DFT results

With r²SCAN+SOC, we obtain for holes in Bi2GeSe4 (R-3m) (remark: The undoped crystal's own electrons and holes change the coefficient by 10 μV/K or more up to 10¹⁹ per cm³ at 600 K and up to 10²⁰ at 900 K, and the second set's often at heavier doping and lower temperature too. Those values hang on the gap, and on giving electrons and holes the same relaxation time. r2SCAN usually makes a gap too narrow. HSE06 gives these bands a gap of 0.33 eV) a max. power factor/τ (Seebeck magnitude ≥ 100 μV/K, T = 300 K) of 27 ×10¹⁰ W/(m K² s).
Calculations on holes in Ca5P8 (C2/m) with HSE06+SOC yield a (S²σ/τ)_max at room temperature of 9.4 ×10¹⁰ W/(m K² s), a (S²σ/τ)_max at T = 600 K of 21 ×10¹⁰ W/(m K² s) and a (S²σ/τ)_max at T = 900 K of 30 ×10¹⁰ W/(m K² s).
With HSE06+SOC, we obtain for holes in tetragonal Li2(BF4)F (I4_1/amd, No. 141) (remark: The holes are so heavy that they may hop rather than move in bands, which the calculation assumes) a (S²σ/τ)_max at room temperature of 5.8 ×10¹⁰ W/(m K² s), a (S²σ/τ)_max at T = 600 K of 5.2 ×10¹⁰ W/(m K² s) and a (S²σ/τ)_max at T = 900 K of 4.8 ×10¹⁰ W/(m K² s).
Calculations on holes in In3AlSb4 (I-42m) with HSE06+SOC yield a max. power factor/τ (Seebeck magnitude ≥ 100 μV/K, T = 900 K) of 27 ×10¹⁰ W/(m K² s).